Formula, Symmetry, Method, Result
cubic ordered LaSe₀.₂₅S₀.₇₅, Pm3̄m, r²SCAN+D3(BJ)-ATM, cell volume V 207.8 Å³; number of atoms in the cell 8
orthorhombic MnFe₆Ni, Pmm2, PET-OMat-S (machine-learned potential), unit cell volume (Z = 1) 91.59 Å³
Si(NH3)H4, R3m, r²SCAN+D4, unit cell volume (hexagonal axes) 280.0 Å³; number of formula units Z 3
monoclinic AuTeI, P2₁/c, PBE+D3(BJ), conventional cell volume (Z = 4) 380.0 Å³
trigonal Cs₂LiAlH₆, P3̄m1, PET-MAD-S 1.6 (machine-learned potential), unit cell volume 162.6 Å³; number of atoms in the cell 10
scheelite-type YVO₄, -, PET-OMAD-S (machine-learned potential), cell volume (24 atoms) 278.4 Å³
Cr3MoO8, C2/m, r²SCAN+U, unit-cell volume 243.4 Å³; number of atoms in the cell 24
LiSnP, R-3m, SevenNet-0 (machine-learned potential), cell volume V (hexagonal axes) 379.2 Å³; number of formula units Z 6
cubic HfW, Fd3̄m, optB88-vdW, unit cell volume (Z = 8) 291.8 Å³; volume per atom 18.24 Å³
rhombohedral Sc₂SeS, R3̄m, PBEsol, cell volume (hexagonal axes) 220.2 Å³; number of formula units Z 3
monoclinic ZrNbPd₂Ga₂, Pm, r²SCAN+D3(BJ), conventional cell volume 95.53 Å³; number of atoms in the cell 6
orthorhombic Sr₂YScPt₄Zn₂, C222, r2SCAN, conventional cell volume 440.8 Å³; number of atoms in the cell 20; volume per atom 22.04 Å³